AgCu4Al3 (space group P3m1, trigonal), Au_Cu (next to 6 Al and 6 Cu), x_Au = 6.25% by PBEsol => density of electronic states g(E) within roughly 0.4 eV on either side of the Fermi level 0.301 states/eV per atom
NiMn(SeO4)2 (space group P-3m1, trigonal) by r2SCAN+U => formation energy -1.04 eV/atom